Calculated properties

When HfMoSb4 in Cm is calculated with r2SCAN+rVV10, the density is 9.22 g/cm³, the energy above competing phases is -5 meV/atom, the cohesive energy is 4.23 eV/atom and the states at Fermi level is 0.08 per eV per atom. We ran r²SCAN on Rb3Co2Cl8 in R-3m and found that its mean spins with what they induce (Co) is 3.48 μB. We ran r2SCAN+U on Y2ZnMnO6 in P2_1/c (T = 300 K) and found that its median free path (heat carriers) is 37 nm, its median speed (heat carriers) is 3.5 km/s and its median lifetime (heat carriers) is 8.1 ps. When Sc2ZrZn in P4/mmm is calculated with PET-OMat-S (machine-learned potential), the shear modulus (Hill average) is 34.80 GPa, the Young's modulus (Hill average) is 89.31 GPa, the Poisson's ratio (Hill average) is 0.283, the longitudinal speed of sound in a polycrystal is 4.897 km/s, the transverse speed of sound in a polycrystal is 2.692 km/s and the elastic Debye temperature is 322.2 K. When RbBe2PuCl8 in R-3 is calculated with r2SCAN+rVV10, the energy above hull is 46 meV/atom, the cohesive energy is 3.96 eV/atom, the density is 3.53 g/cm³ and the formation energy with spin-orbit coupling is -2.048 eV/atom. When HfVCAs in P-3m1 is calculated with r²SCAN, the field gradient Vzz (Hf) is 3.18 ×10²¹ V/m², the field gradient's asymmetry (Hf) is 0.00, the quadrupole coupling size (Hf) is 259 MHz, the highest NQR line (Hf) is 55.6 MHz, the field gradient Vzz (V) is 0.15 ×10²¹ V/m² and the field gradient's asymmetry (V) is 0.00. We ran r2SCAN+rVV10 on GdHICl in P6_3mc and found that its hole mass (in the ab plane) is 1.3 m_e and its hole mass (along c) is 6.5 m_e. When ordered AgGa0.5Al0.5Se2 in I-4 is calculated with r2SCAN+rVV10, the rms displacement at 298 K (Ag, c) is 0.192 Å, the rms displacement at 298 K (Ag, perpendicular to c) is 0.186 Å, the rms displacement at 298 K (Ga, c) is 0.119 Å, the rms displacement at 298 K (Ga, perpendicular to c) is 0.117 Å, the rms displacement at 298 K (Al, c) is 0.116 Å and the rms displacement at 298 K (Al, perpendicular to c) is 0.115 Å. When Co4MnS8 in C2/m is calculated with r²SCAN, the elastic constant (C11) is 65.7 GPa, the elastic constant (C12) is 43.1 GPa, the elastic constant (C13) is 36.9 GPa, the elastic constant (C22) is 191 GPa, the elastic constant (C23) is 66.6 GPa and the elastic constant (C33) is 194 GPa. We ran MACE-MPA-0 (machine-learned potential) on HfNb2Ti3N6 in P312 and found that its lowest optical phonon at the zone centre (negative if imaginary) is 119.9 cm⁻¹. We ran BEEF-vdW on Sr2CaLaTe4 in P2/m and found that its density of states within about 0.4 eV of the Fermi level is 1.075 states/eV per atom. We ran BEEF-vdW on BiSbSeTe2 in P2/m and found that its volume is 34.3 Å³ per atom. We ran r2SCAN+rVV10 on KSc(C2O4)2·2H2O in P6222 and found that its bulk modulus is 46 GPa. When Al2SeSCl2 in Cm is calculated with r2SCAN+rVV10, the hole mass (at 23° from the normal to the bc plane) is 0.77 m_e, the hole mass (along b) is 1.9 m_e and the hole mass (at 20° from [10−1]) is 4.4 m_e. We ran r²SCAN on MoP in Pnma and found that its elastic constant (C11) is 321 GPa, its elastic constant (C12) is 98.5 GPa, its elastic constant (C13) is 180 GPa, its elastic constant (C22) is 296 GPa, its elastic constant (C23) is 139 GPa and its elastic constant (C33) is 423 GPa. When crystalline Ta3Ru on amorphous Al2O3 is calculated with r2SCAN with HSE06 band edges (remark: a learned potential made the glass; doubtful), the hole barrier is 4.401 eV. When Sc3S4 in C2/m (-0.75% biaxial strain in the (010) plane) is calculated with PET-OMat-S (machine-learned potential), the volume is 20.0 Å³ per atom. We ran HSE03 on InNbO4 in C2/m and found that its calculated band gap is 5.12 eV. When Pd8AuSe2 in Cm is calculated with r²SCAN, the field gradient Vzz (Se) is 3.07 ×10²¹ V/m² and the field gradient's asymmetry (Se) is 0.15. When La2Os2Cl in P6_3/mmc is calculated with r2SCAN+rVV10, the quadrupole coupling size (Cl) is 0.816 MHz and the highest NQR line (Cl) is 0.408 MHz. We ran r2SCAN+rVV10 with HSE06 band edges on a Pmn2_1 WTe2(001)/P4_32_12 Y2Ge2O7(100) stack (remark: this method failed a lab check: a barrier's change between two metals on one substrate) and found that its electron barrier is 1.39 eV and its hole barrier is 4.44 eV. We ran r2SCANh on LiAlH4 in P2_1/c and found that its calculated band gap is 4.84 eV. When BaAgSbSe3 in C2/c is calculated with r2SCAN+rVV10 shifted to the HSE06 gap, the refractive index at long wavelengths is 2.82, the electronic permittivity is 7.95, the refractive index at 589 nm is 3.32, the birefringence at long wavelengths is 0.221, the birefringence at 589 nm is 0.415 and the onset of direct absorption at 1 per μm is 1.81 eV. When Ti3PbC in Cmcm is calculated with PBEsol+DMFT at 600 K with a fixed double counting, paramagnetic, the paramagnet's gap by DMFT is 0.0 eV, the mass enhancement by DMFT is 1.20, the electronic heat capacity coefficient γ by DMFT, per formula unit is 8.6 mJ/(mol K²), the largest instantaneous local moment along one axis by DMFT is 1.61 μB and the paramagnet's largest lasting local moment along one axis by DMFT is 0.15 μB. When K3ScU2O9 in P-3m1 is calculated with r2SCAN shifted to the HSE06 gap, the refractive index at 589 nm (across c) is 2.10 and the refractive index at 589 nm (along c) is 2.11. When a Fm-3m PrH2(110)/I4/mmm Ba2PbO4(001) junction is calculated with r2SCAN+rVV10, the shortest distance across is 2.10 Å and the interface dipole is -0.38 eV. When ordered LaGa0.5Al3.5 in P4mm is calculated with r²SCAN, the bulk modulus is 74 GPa. We ran r2SCAN+rVV10 on LiRaAs in P6_3/mmc and found that its bulk modulus is 37 GPa. We ran r²SCAN on Tm2Zn17 in P6_3/mmc and found that its states at the Fermi level is 0.24 per eV per atom. When ordered Hf0.5Zr0.5Ni2 in F-43m is calculated with r²SCAN, the elastic constant (C11) is 295 GPa, the elastic constant (C12) is 134 GPa and the elastic constant (C44) is 92.2 GPa. We ran HSE06 on Ra2CePtO6 in Fm-3m and found that its calculated least direct gap is 3.12 eV, its calculated band gap with spin-orbit coupling is 2.85 eV and its calculated least direct gap with spin-orbit coupling is 2.88 eV. When Co2Pd2O7 in Fd-3m (T = 300 K) is calculated with r2SCAN+U, the median free path (heat carriers) is 35 nm, the median speed (heat carriers) is 3.7 km/s and the median lifetime (heat carriers) is 6.6 ps.